Holes in Ag2MgSiS4 (I-4) was studied in HSE06 with spin–orbit coupling, where its Seebeck coefficient at 300 K (doping 1e+18 per cm³) equals 635 μV/K, its Seebeck coefficient at 300 K (doping 1e+19 per cm³) equals 437 μV/K, its Seebeck coefficient at 300 K (doping 1e+20 per cm³) equals 249 μV/K and its Seebeck coefficient at 300 K (doping 1e+21 per cm³) equals 105 μV/K. Mobile electrons in rhombohedral Y6MoO12 (R-3) was studied in r²SCAN with spin–orbit coupling (remark: The electrons are so heavy that they may hop rather than move in bands, which the calculation assumes), where its Seebeck coefficient at 300 K (doping 1e+18 per cm³) equals -739 μV/K, its Seebeck coefficient at 300 K (doping 1e+19 per cm³) equals -541 μV/K, its Seebeck coefficient at 300 K (doping 1e+20 per cm³) equals -342 μV/K and its Seebeck coefficient at 300 K (doping 1e+21 per cm³) equals -136 μV/K. Within r²SCAN with spin–orbit coupling, electrons in Ca4SbPO (I4mm) is found to have a Seebeck coefficient at 300 K (doping 1e+18 per cm³) of -364 μV/K, a Seebeck coefficient at 300 K (doping 1e+19 per cm³) of -178 μV/K and a Seebeck coefficient at 300 K (doping 1e+20 per cm³) of -55 μV/K. Within r²SCAN with spin–orbit coupling, holes in monoclinic scandium(III) sulfide (C2/m) is found to have a Seebeck coefficient at 300 K (doping 1e+18 per cm³) of 495 μV/K, a Seebeck coefficient at 300 K (doping 1e+19 per cm³) of 303 μV/K, a Seebeck coefficient at 300 K (doping 1e+20 per cm³) of 141 μV/K and a Seebeck coefficient at 300 K (doping 1e+21 per cm³) of 51 μV/K. Within HSE06 with spin–orbit coupling, mobile electrons in monoclinic ZnBe2Te3 (Cc) is found to have a Seebeck coefficient at 300 K (doping 1e+18 per cm³) of -490 μV/K, a Seebeck coefficient at 300 K (doping 1e+19 per cm³) of -298 μV/K, a Seebeck coefficient at 300 K (doping 1e+20 per cm³) of -138 μV/K and a Seebeck coefficient at 300 K (doping 1e+21 per cm³) of -37 μV/K. Within r²SCAN with spin–orbit coupling, holes in hexagonal BaSrAs2 (P-62m) (remark: The undoped crystal's own electrons and holes change the coefficient by 10 μV/K or more up to 10¹⁸ per cm³ at 600 K and up to 10¹⁹ at 900 K, and the second set's often at heavier doping and lower temperature too. Those values, of which some even have their sign reversed, hang on the gap, and on giving electrons and holes the same relaxation time. r2SCAN usually makes a gap too narrow. HSE06 gives these bands a gap of 0.82 eV) is found to have a Seebeck coefficient at 300 K (doping 1e+18 per cm³) of 452 μV/K, a Seebeck coefficient at 300 K (doping 1e+19 per cm³) of 259 μV/K, a Seebeck coefficient at 300 K (doping 1e+20 per cm³) of 103 μV/K and a Seebeck coefficient at 300 K (doping 1e+21 per cm³) of 37 μV/K. Holes in rhombohedral AgAsSe2 (R-3m) was studied in r²SCAN with spin–orbit coupling (remark: The undoped crystal's own electrons and holes change the coefficient by 10 μV/K or more up to 10¹⁹ per cm³ at 300 K, up to 10²⁰ at 600 K and up to 10²⁰ at 900 K, and the second set's often at heavier doping and lower temperature too. Those values, of which some even have their sign reversed, hang on the gap, and on giving electrons and holes the same relaxation time. r2SCAN usually makes a gap too narrow. HSE06 gives these bands a gap of 0.36 eV), where its Seebeck coefficient at 300 K (doping 1e+18 per cm³) equals 6 μV/K, its Seebeck coefficient at 300 K (doping 1e+19 per cm³) equals 257 μV/K, its Seebeck coefficient at 300 K (doping 1e+20 per cm³) equals 199 μV/K and its Seebeck coefficient at 300 K (doping 1e+21 per cm³) equals 73 μV/K. Within HSE06 with spin–orbit coupling, holes in Sr(BH4)2 (Pbcn) is found to have a Seebeck coefficient at 300 K (doping 1e+18 per cm³) of 546 μV/K, a Seebeck coefficient at 300 K (doping 1e+19 per cm³) of 350 μV/K, a Seebeck coefficient at 300 K (doping 1e+20 per cm³) of 178 μV/K and a Seebeck coefficient at 300 K (doping 1e+21 per cm³) of 85 μV/K.